* hexagonal WZnN2 (space group P63/mmc), C-for-N substitution (CN): DFT-HSE06 transition level above valence band (0/-1) 0.01 eV, transition level below conduction band (0/-1) 0.95 eV